According to HSE06, Bi₂LaLi₃ (P-3m1) has a calculated band gap of 0.35 eV.
According to r²SCAN+rVV10, MoW₂Se₄S₂ (P3m1) has an electrons per atom (filled shells, W 5d) of 4.9, a band centre from the valence band top (filled shells, W 5d) of -3.52 eV, an electrons per atom (filled shells, Mo 4d) of 5.2, a band centre from the valence band top (filled shells, Mo 4d) of -2.95 eV, an electrons per atom (filled shells, Se 4p) of 4.2 and a band centre from the valence band top (filled shells, Se 4p) of -3.52 eV.
According to r²SCAN + SOC, Cd₄SeS₃ (R3m) has a undoped Seebeck coefficient (600 K) of -695 μV/K and a undoped Seebeck coefficient (900 K) of -492 μV/K.
According to r2SCAN, PtRhW₂ (Pmm2) has a calculated band gap with spin-orbit coupling of 0.00 eV.
According to r²SCAN+U, UVO5 (Pbcm) has a bulk modulus of 163 GPa.
At the r2SCAN level, BaK (R-3m) shows a magnetic moment of 0.00 μB/atom.
At the r2SCAN level, SrB₁₂Cl₁₂ (P31c) shows an electrons per atom (filled shells, B 2p) of 2.3, an electrons per atom (filled shells, Cl 3p) of 5.3 and a band centre from the valence band top (filled shells, Cl 3p) of -2.56 eV.
According to r2SCAN, InCuMg₂Se₄ (I-42m) has a formation energy of -1.00 eV/atom.
At the r2SCAN level, Mg2In3Ga2 (P-1) shows a permittivity at 633 nm (ε1) of -28 and a permittivity at 633 nm (ε2) of 34.
At the r2SCAN level, ZnIr₃La₂Sb₄ (P-4m2) shows an interband ε2 (3 eV) of 13 and an interband ε2 (5 eV) of 8.1.
According to r2SCAN, Ru₃Ti₂Zr₂N₇ (R3m) (biaxial ε_∥ = -0.5%, (0001) plane) has a density of states within about 0.4 eV of the Fermi level of 0.303 states/eV per atom, an energy relative to the unstrained cell of 0.921 meV/atom and a mean in-plane stress, positive in tension of -2.597 GPa.
At the r2SCAN level, ZnRh₆Mg (C2/m) shows a colour CIELAB (L*) of 86, a colour CIELAB (a*) of 0.00, a colour CIELAB (b*) of 0.00 and a colour CIELAB (C*) of 1.